Simulation summary

crystal  space group  method  remark  result
BiCs₂OF₅  No. 107  DFT-LDA  -  conventional cell volume (Z = 2) 369.1 Å³
SbTaC₂  No. 156  PBE+D3(BJ)  -  conventional cell volume (Z = 3) 204.0 Å³
ZnPt₅Ge  No. 123  r2SCAN meta-GGA  -  conventional cell volume (7 atoms) 109.3 Å³; volume per atom 15.62 Å³
WZrC2  R-3m  DFT-LDA  -  conventional cell volume (hexagonal axes) 133.8 Å³; number of atoms in the cell 12; volume per atom 11.15 Å³
InPtTi₂  No. 123  DFT (PBEsol)  -  conventional cell volume (4 atoms) 66.09 Å³; volume per atom 16.52 Å³
VTaGe  No. 189  HSE06 hybrid DFT  -  conventional cell volume 138.7 Å³; number of formula units Z 3; volume per atom 15.41 Å³
In4Al3P5Bi2  R3m  GFN1-xTB (tight binding)  doubtful: it relaxed to a cell whose proportions differ from the given one's by over 8%  conventional cell volume (hexagonal axes, Z = 3) 899.2 Å³
IrTaSi  No. 216  r2SCAN meta-GGA  -  conventional cell volume 207.2 Å³; number of formula units Z 4; volume per atom 17.27 Å³
Nd2CoGe2  C2/m  r2SCAN meta-GGA  -  conventional cell volume (20 atoms) 436.8 Å³
zincblende zinc polonide  -  B3LYP  -  conventional cell volume 268.5 Å³; number of atoms in the cell 8
NiMn₂Fe₃P₆O₂₄  No. 1  r²SCAN+U  -  conventional cell volume 427.0 Å³; number of formula units Z 1
NiBiAg₃O₆  No. 5  r²SCAN+U  -  conventional cell volume (22 atoms) 300.7 Å³